Computed values

Cs3RbSn4 [Cc] by r2SCAN meta-GGA -> net magnetisation per formula unit 0.00 μB
intermetallic Ti<sub>5</sub>Bi<sub>4</sub> [I4/m] by r2SCAN+rVV10 -> total magnetic moment 5.38 μB per formula unit
K<sub>4</sub>Cu<sub>3</sub>NiF<sub>12</sub> (potassium copper nickel fluoride) [Im-3m] by r2SCAN meta-GGA (remark: another spin order may be lower) -> net moment 1.0 μB/formula unit
intermetallic Gd<sub>3</sub>NiGa<sub>5</sub> [P-62m] by r2SCAN meta-GGA -> total magnetic moment 7.13 μB per formula unit
W<sub>2</sub>Te<sub>2</sub>SeS [P2<sub>1</sub>] by r2SCAN+rVV10 -> net magnetic moment 0.00 μB per formula unit
CdScCsPo<sub>3</sub> [Cmcm] by r2SCAN+rVV10 -> net moment 0.00 μB/formula unit
intermetallic ScTiFe<sub>4</sub> [F-43m] by BEEF-vdW (remark: doubtful) -> net magnetisation per formula unit 6.08 μB
mu-Fe<sub>6</sub>Ta<sub>7</sub> by r2SCAN meta-GGA (remark: other calculations of this phase find no net moment) -> net magnetic moment 11.17 μB/formula unit
NaReO<sub>4</sub> (sodium rhenium oxide) [P-43m] by r2SCAN meta-GGA -> total magnetic moment per formula unit 0.00 μB
Cr3WO6 [R3] by r2SCAN+U -> magnetic moment 0.00 μB per formula unit
Ba<sub>2</sub>SrO<sub>6</sub> [Immm] by r2SCAN+rVV10 -> magnetic moment per formula unit 0.00 μB
Ho<sub>3</sub>FeO<sub>6</sub> (holmium iron oxide) [R-3] by r2SCAN meta-GGA (remark: 4f moments left out) -> magnetic moment 0.00 μB/formula unit
Co2Pt2Ni3 [R3m] by DFT (PBEsol) (remark: another spin order may be lower) -> net moment per formula unit 6.07 μB
OsNaOCl<sub>4</sub> [C2/m] by HSE06+D3(BJ) (remark: doubtful; other calculations of this phase find no net moment) -> total spin moment per formula unit 1.00 μB
Y<sub>6</sub>GaAs<sub>2</sub> (yttrium gallium arsenide) [P-62m] by r2SCAN+rVV10 -> total magnetic moment 6.07 μB/formula unit
PtSiS [P2<sub>1</sub>/c] by r2SCANh -> magnetic moment 0.00 μB/formula unit